Simulation summary

According to r2SCAN, orthorhombic BaSrSi (Pnma, orthorhombic) (element: H) has a mean binding energy of the H that fills it of 0.30 eV.